First-principles data

The (0001) surface of hexagonal thulium copper silicide (TmCuSi) (#194) (top layer a half-occupied layer of Tm, then CuSi) was studied in r2SCAN, where its workfunction equals 2.2 eV.
orthorhombic Mg-Pd-Ga compound Mg₃PdGa (#59) was studied in r2SCAN, where its width of the hyperbolic frequency range equals 0.00 eV and its average interband dielectric loss factor ε″ over the 800–2500 nm band equals 27.
orthorhombic strontium oxide (SrO₂) (#62) was studied in DD-RSH-CAM, where its calculated minimum direct energy gap equals 7.393 eV.
orthorhombic calcium hafnium sulfide (CaHfS₃) (#62) was studied in the RPA on formation and cohesion (on r²SCAN's orbitals), where its RPA atomization energy per atom equals 5.22 eV per atom and its RPA energy of formation ΔEf equals -2.00 eV per atom.
Within r²SCAN + spin-orbit coupling, monoclinic calcium bismuth oxide (CaBi₄O₉) (#13) (remark: The undoped crystal's own electrons and holes change the coefficient by 10 μV/K or more up to 10¹⁸ per cm³ at 900 K, and the second set's often at heavier doping and lower temperature too. Those values hang on the gap, and on giving electrons and holes the same relaxation time. r2SCAN usually makes a gap too narrow. HSE06 gives these bands a gap of 2.13 eV) is found to have an intrinsic σ/τ along the most conductive axis at 900 K of 0.0026 ×10¹⁸ per Ω m s, an undoped σ/τ along the second-best conducting axis at 900 K of 0.0011 ×10¹⁸ per Ω m s and a smallest principal value of intrinsic σ/τ at 900 K of 0.00098 ×10¹⁸ per Ω m s.
Within r²SCAN+U, trigonal NiSb₂O₆ (#150) is found to have a magnitude of the Ni spin magnetic moment with spin-orbit coupling of 1.69 μB and a net spin magnetisation including spin-orbit coupling of 0.67 μB per formula unit.
Mg4NiAg (P4/mmm) was studied in r2SCAN, where its zz component of the Ni electric-field-gradient tensor in its principal axis system equals 0.65 ×10²¹ V/m², its asymmetry parameter η of the Ni EFG tensor equals 0.00, its Ni quadrupolar coupling constant CQ (absolute value) equals 2.53 MHz, its Ni NQR frequency ν_NQR (highest line) equals 1.26 MHz, its zz component of the Ag electric-field-gradient tensor in its principal axis system equals 0.32 ×10²¹ V/m² and its asymmetry parameter η of the Ag EFG tensor equals 0.00.
Within r²SCAN+U, FeSc3O6 (R-3) is found to have a net magnetic moment μ of 0.0 μ_B/atom.